With DFT-r2SCAN, we obtain for Ba4AgAuO6 (space group Cmcm, No. 63) (at 600 K) a κL along a of 1.7 W/(m·K), a LTC along the b-axis of 1.4 W/(m·K) and a phonon thermal conductivity parallel to c of 1.3 W/(m·K).